First-principles data

When Fe2Pd8Ge in C2/m is calculated with r2SCAN, the DOS at the Fermi level is 0.48 per eV per atom. We ran r²SCAN+rVV10 on Ba$_{2}$AgSb in #38 and found that its DOS at the Fermi level is 0.073 per eV per atom. We ran r2SCAN on MgAu$_{7}$ in #225 and found that its DOS at the Fermi level is 0.32 per eV per atom. We ran r2SCAN on Zr$_{3}$PdPt$_{2}$In$_{2}$Ga in #38 and found that its DOS at the Fermi level is 0.26 per eV per atom. We ran r2SCAN on Hf2Nb2C3 in C2/m and found that its DOS at the Fermi level is 0.30 per eV per atom. When Sc$_{6}$CN$_{2}$ in #12 is calculated with r2SCAN, the DOS at the Fermi level is 0.54 per eV per atom. We ran r2SCAN on La$_{3}$NiGa$_{2}$ in #62 and found that its DOS at the Fermi level is 0.72 per eV per atom. When BaRh$_{2}$BiSb in #11 is calculated with r2SCAN, the DOS at the Fermi level is 0.59 per eV per atom. When Mg$_{17}$AgZn$_{11}$ in #8 is calculated with r2SCAN, the DOS at the Fermi level is 0.31 per eV per atom. We ran r2SCAN on Hf$_{2}$Nb$_{3}$Si$_{4}$ in #14 and found that its DOS at the Fermi level is 0.32 per eV per atom. When CrRu in #65 is calculated with r2SCAN, the DOS at the Fermi level is 0.75 per eV per atom. We ran r2SCAN on BiSc$_{6}$Se$_{5}$ in #12 and found that its DOS at the Fermi level is 0.54 per eV per atom. We ran r2SCAN on LaAg$_{2}$In in #194 and found that its DOS at the Fermi level is 0.71 per eV per atom. When Ni5AlP2 in Immm is calculated with r2SCAN, the DOS at the Fermi level is 0.57 per eV per atom. We ran r2SCAN on IrGa3 in Imm2 and found that its DOS at the Fermi level is 0.11 per eV per atom. When Sr$_{2}$NiAl$_{4}$Ge$_{2}$ in #139 is calculated with r2SCAN, the DOS at the Fermi level is 0.19 per eV per atom. When Co$_{2}$ZnAl in #123 is calculated with r2SCAN, the DOS at the Fermi level is 0.54 per eV per atom. We ran r2SCAN on LaPt$_{4}$Si$_{12}$ in #204 and found that its DOS at the Fermi level is 0.56 per eV per atom. We ran r2SCAN on BaSr$_{2}$CaPt in #123 and found that its DOS at the Fermi level is 0.65 per eV per atom. We ran r2SCAN on ZnGa$_{4}$ in #114 and found that its DOS at the Fermi level is 0.35 per eV per atom. When Ti$_{2}$TaMo$_{3}$ in #65 is calculated with r2SCAN, the DOS at the Fermi level is 1.53 per eV per atom. When Y$_{3}$Ni$_{8}$Pt in #160 is calculated with r2SCAN, the DOS at the Fermi level is 0.66 per eV per atom. We ran r2SCAN on Ni$_{19}$Si$_{12}$ in #5 and found that its DOS at the Fermi level is 0.50 per eV per atom. We ran r2SCAN on AuSc6S4 in Cmcm and found that its DOS at the Fermi level is 0.56 per eV per atom. We ran r2SCAN on Y4FeBi in C2/c and found that its DOS at the Fermi level is 0.48 per eV per atom. We ran r2SCAN on Zr$_{2}$PdAu in #123 and found that its DOS at the Fermi level is 0.94 per eV per atom. When Pd$_{3}$Pt$_{4}$Ag$_{2}$ in #156 is calculated with r2SCAN, the DOS at the Fermi level is 1.02 per eV per atom. When ScZrCuZn in #216 is calculated with r2SCAN, the DOS at the Fermi level is 0.70 per eV per atom. When Tl$_{5}$U$_{2}$Br$_{12}$ in #12 is calculated with r²SCAN+U, the DOS at the Fermi level is 0.37 per eV per atom. We ran r2SCAN on VMn$_{2}$Fe$_{5}$ in #139 and found that its DOS at the Fermi level is 0.71 per eV per atom. We ran r2SCAN on La$_{2}$Ni$_{4}$GeSi$_{3}$ in #115 and found that its DOS at the Fermi level is 0.64 per eV per atom. We ran r2SCAN on Co3PdSb12 in R-3 and found that its DOS at the Fermi level is 0.27 per eV per atom.